[r²SCAN] Dy3CuSnS7 (P63): formation energy = -1.67 eV/atom
[HSE06] AgCuZnSiS4 (Pc), configurationally random alloy: calculated band gap with spin-orbit coupling = 2.92 eV, calculated gap bowing = 0.53 eV
[r²SCAN] ErMgAg (P-62m): field gradient Vzz (Mg) = -0.18 ×10²¹ V/m², field gradient's asymmetry (Mg) = 0.37, quadrupole coupling size (Mg) = 0.866 MHz, highest NQR line (Mg) = 0.253 MHz
[r²SCAN] Ni3RuSi4 (Pm): elastic constant (C11) = 360 GPa, elastic constant (C12) = 155 GPa, elastic constant (C13) = 134 GPa, elastic constant (C22) = 236 GPa, elastic constant (C23) = 140 GPa, elastic constant (C33) = 335 GPa
[r2SCAN with HSE06 band edges] La2WO6 (Pmn21), O vacancy, site 2a at 0 0.01 0.54, in the growth that favours it most (remark: further charges may be stable): formation energy with Fermi level in mid gap = -1.76 eV
[r2SCAN with HSE06 band edges] Fr2ZrW3O12 (C2), O vacancy (V_O), 4c site (0.13, 0.69, 0.69) (remark: further charges may be stable): zero phonon line (hole capture at charge +1) = 3.51 eV, relaxation energy (hole capture at charge +1) = 0.94 eV, mean phonon energy (hole capture at charge +1) = 81 meV, lower bound on the Huang Rhys factor (hole capture at charge +1) = 11.6, classical barrier to nonradiative capture (hole capture at charge +1) = 1.75 eV, emission peak if radiative (hole capture at charge +1) = 2.57 eV
[HSE06+SOC] interface of In0.8125Al0.1875As with GaSb, strained to GaSb (001): electron barrier from the first layer into the second = 0.659 eV, hole barrier from the first layer into the second = -0.617 eV, calculated first layer's gap = 0.548 eV, calculated second layer's gap = 0.589 eV
[r²SCAN] HfCu2 (I4/mmm): plasma frequency = 3.09 eV, rms Fermi velocity = 3.38 ×10⁵ m/s, resistivity times mean free path = 20.8 ×10⁻¹⁶ Ω m², lowest plasma frequency = 2.48 eV, highest plasma frequency = 3.35 eV, resistivity times mean free path along best axis = 16.5 ×10⁻¹⁶ Ω m²
[r²SCAN] anti-CdI2-type Ti2O (P-3m1): bulk modulus = 198 GPa
[r²SCAN] BaZnO2 (Pnma): mean on site force constant (Ba) = 107 N/m, mean on site force constant (Zn) = 169 N/m, mean on site force constant (O) = 128 N/m
[r²SCAN] CaPdAs (Pnma): gap slope with pressure = 9.9 meV/GPa, calculated gap slope with log volume = -0.73 eV, calculated least direct gap slope with log volume = -0.57 eV, hydrostatic bulk modulus = 73.1 GPa
[r2SCAN+rVV10] Ga2SeS (R3m), (11-20) surface: surface energy = 0.88 J/m2
[r²SCAN] SrLaAg3 (Cmcm): electrons per atom (filled shells, La 5d) = 2.2, band centre from the Fermi level (filled shells, La 5d) = -1.52 eV, electrons per atom (filled shells, La 4f) = 0.1, band centre from the Fermi level (filled shells, La 4f) = -1.56 eV, electrons per atom (filled shells, Ag 4d) = 9.8, band centre from the Fermi level (filled shells, Ag 4d) = -5.04 eV
[r²SCAN] Rb2RhF6 (P-3m1): largest spin moment within a sphere = 0.59 μB
[r2SCAN+SOC] C2H8NBr (P21/m): valence spin splitting = 0.00 meV, valence spin splitting coefficient α = 0.00 eV Å, conduction spin splitting = 0.00 meV, conduction spin splitting coefficient α = 0.00 eV Å
[r²SCAN] BTe3O3F15 (P63/m), +3% biaxial strain in the (0001) plane, other dimensions held: electron effective mass = 1.24 m_e
[r²SCAN] Ir2In5 (C2/c): volume = 20.7 Å³/atom
[r²SCAN] Sc6P5 (C2/m): elastic constant (C44) = 70.5 GPa, elastic constant (C55) = 71.2 GPa, elastic constant (C66) = 59.0 GPa, elastic constant (C15) = -15.4 GPa, elastic constant (C25) = 15.4 GPa, elastic constant (C35) = 0.0 GPa
[r²SCAN] iridium pernitride (P21/c), +0.5% axial strain in the [010] direction: hole mass (harmonic mean over directions) = 0.383 m_e, energy relative to the unstrained cell = 0.529 meV/atom, uniaxial stress, positive in tension = 4.022 GPa
[r²SCAN] La4Cu2In5 (P2/m): nearest neighbours (Cu–Cu) = 2.64 Å, nearest neighbours (Cu–In) = 2.98 Å, nearest neighbours (In–In) = 3.03 Å, nearest neighbours (La–Cu) = 3.07 Å
[r²SCAN] RbLiF2 (C2/c): bulk over shear modulus = 2.19, longitudinal sound speed = 4.05 km/s, transverse sound speed = 2.16 km/s, mean sound speed = 2.41 km/s, Debye temperature = 287 K, minimum lattice thermal conductivity = 0.75 W/(m K)
[r²SCAN] Rh2TiS4 (C2/m): bulk modulus = 104 GPa
[r²SCAN] SrRh4As2 (P42/mnm): mean Bader charge (Sr) = 1.37 e, mean Bader charge (Rh) = -0.23 e, mean Bader charge (As) = -0.23 e
[r²SCAN] Ca2Ir3PtSi4 (P-4m2): elastic constant (C11) = 195 GPa, elastic constant (C12) = 149 GPa, elastic constant (C13) = 134 GPa, elastic constant (C33) = 226 GPa, elastic constant (C44) = 61.1 GPa, elastic constant (C66) = 69.3 GPa
[r²SCAN] orthorhombic ScRuSi: volume = 15.9 Å³/atom
[r2SCAN+rVV10 and r2SCAN] Rb2CuTaSe4 (Fddd): strongest Raman line = 261 cm-1, strongest Raman line percent of area = 41, strongest Raman line efficiency = 940 ×10⁻⁹ per cm per sr, total Raman efficiency = 2300 ×10⁻⁹ per cm per sr, mean electronic permittivity = 4.50
[r2SCAN+rVV10] MoC(11-20) [P-6m2]/AlN(11-20) [P63mc] interface (remark: this method failed a lab check: work of separation): work of separation = 2.23 J/m²
[GGA-PBEsol] La6MnZnN2 (I4/mmm), +1.2% biaxial strain in the (110) plane: density of states within about 0.2 eV of the Fermi level = 0.995 states/eV per atom, spin polarisation near the Fermi level = -8.44 %, largest spin moment on one atom = 3.817 μB, energy relative to the unstrained cell = 2.097 meV/atom, mean in-plane stress, positive in tension = 1.124 GPa
[r²SCAN] Y3AuGa3Ge2 (P-62m): formation energy = -0.74 eV/atom
[r2SCAN+rVV10] amorphous Si76B24 oxynitride with 62% N (remark: a learned potential made the glass): mean Born charge (B) = 2.04 e, mean Born charge (N) = -2.18 e, mean Born charge (O) = -1.86 e, mean Born charge (Si) = 3.26 e
[r²SCAN] cubic lithium bismuthide (remark: without LO-TO splitting): highest zone-center phonon = 315 cm-1
[r²SCAN] VCo2Al3 (P4/mmm): unscreened plasma energy of free electrons = 2.78 eV, least unscreened plasma energy over polarisations = 1.99 eV, lowest plasmon = 18.75 eV, plasmonic quality −ε1/ε2 at 633 nm = 0.01, sunlight absorbed by an opaque piece = 44 %, daylight through a 10 nm film = 21 %